Simulation summary

crystal	symmetry	experimental value	functional	result
RbNaCoBr4	#11	-	r2SCAN+U+rVV10 shifted to the HSE06 gap	refractive index at long wavelengths 1.72; electronic permittivity 2.98; refractive index at 589 nm 1.76; birefringence at long wavelengths 0.012; birefringence at 589 nm 0.012; Abbe number 31
LiMnCl3	#148	-	r2SCAN+U shifted to the HSE06 gap	refractive index at long wavelengths 1.77; electronic permittivity 3.13; refractive index at 589 nm 1.80; birefringence at long wavelengths 0.007; birefringence at 589 nm 0.007; Abbe number 43
K3NaIn2Br6	C2/m	-	r2SCAN+rVV10 shifted to the HSE06 gap	refractive index at long wavelengths 1.87; electronic permittivity 3.49; refractive index at 589 nm 1.94; birefringence at long wavelengths 0.014; birefringence at 589 nm 0.011; Abbe number 17
K4BiTa3O12	Im-3m	-	r2SCAN shifted to the HSE06 gap	refractive index at long wavelengths 2.10; electronic permittivity 4.39; refractive index at 589 nm 2.17; onset of direct absorption at 1 per μm 3.40 eV; calculated onset above band gap 1.09 eV; onset of direct absorption at 10 per μm 4.20 eV
C16H13ClFN3O2S	P-1	-	r2SCAN+rVV10 shifted to the HSE06 gap	refractive index at long wavelengths 1.90; electronic permittivity 3.61; refractive index at 589 nm 2.06; birefringence at long wavelengths 0.634; birefringence at 589 nm 0.951; onset of direct absorption at 1 per μm 2.83 eV
Pu(BH4)3	#226	-	r2SCAN shifted to the HSE06 gap	refractive index at long wavelengths 1.60; electronic permittivity 2.54; refractive index at 589 nm 1.62; Abbe number 27; onset of direct absorption at 1 per μm 3.46 eV; calculated onset above band gap 0.26 eV
CsRbSnS3	C2/m	-	r2SCAN+rVV10 shifted to the HSE06 gap	refractive index at long wavelengths 1.97; electronic permittivity 3.89; refractive index at 589 nm 2.05; birefringence at long wavelengths 0.110; birefringence at 589 nm 0.127; Abbe number 17
C16H14CuIN2S3	#2	-	r2SCAN+rVV10 shifted to the HSE06 gap	refractive index at long wavelengths 1.91; electronic permittivity 3.64; refractive index at 589 nm 1.98; birefringence at long wavelengths 0.182; birefringence at 589 nm 0.236; Abbe number 14
Ag2AuInBr6	#146	-	r2SCAN+rVV10 shifted to the HSE06 gap	refractive index at long wavelengths 2.17; electronic permittivity 4.73; refractive index at 589 nm 2.30; birefringence at long wavelengths 0.127; birefringence at 589 nm 0.186; onset of direct absorption at 1 per μm 2.39 eV
KTlCu2Cl4	I222	-	r2SCAN shifted to the HSE06 gap + spin-orbit coupling	refractive index at long wavelengths 1.92; electronic permittivity 3.69; refractive index at 589 nm 1.98; birefringence at long wavelengths 0.015; birefringence at 589 nm 0.014; Abbe number 19
Na3PaU2N6	C2/m	-	r2SCAN shifted to the HSE06 gap	refractive index at long wavelengths 2.36; electronic permittivity 5.56; refractive index at 589 nm 2.45; birefringence at long wavelengths 0.409; birefringence at 589 nm 0.457; Abbe number 17
Tl3LaPr2Te6	#12	-	r2SCAN+rVV10 shifted to the HSE06 gap	refractive index at long wavelengths 2.95; electronic permittivity 8.68; refractive index at 589 nm 3.43; birefringence at long wavelengths 0.004; birefringence at 589 nm 0.012; onset of direct absorption at 1 per μm 2.28 eV
Tl6ICl5	#12	-	r2SCAN+rVV10 shifted to the HSE06 gap	refractive index at long wavelengths 2.18; electronic permittivity 4.75; refractive index at 589 nm 2.30; birefringence at long wavelengths 0.025; birefringence at 589 nm 0.024; Abbe number 12
C11H10F2O2	#2	-	r2SCAN+rVV10 shifted to the HSE06 gap	refractive index at long wavelengths 1.80; electronic permittivity 3.25; refractive index at 589 nm 1.91; birefringence at long wavelengths 0.586; birefringence at 589 nm 0.766; onset of direct absorption at 1 per μm 3.36 eV
Hf2ON2	P21/c	-	r2SCAN shifted to the HSE06 gap	refractive index at long wavelengths 2.62; electronic permittivity 6.84; refractive index at 589 nm 2.73; birefringence at long wavelengths 0.131; birefringence at 589 nm 0.148; Abbe number 19
germanium monoxide (GeO)	#31	GeO (amorphous): refractive index = 1.78	r2SCAN+rVV10 shifted to the HSE06 gap	refractive index at long wavelengths 2.45; electronic permittivity 6.00; refractive index at 589 nm 2.69; birefringence at long wavelengths 0.229; birefringence at 589 nm 0.389; onset of direct absorption at 1 per μm 2.54 eV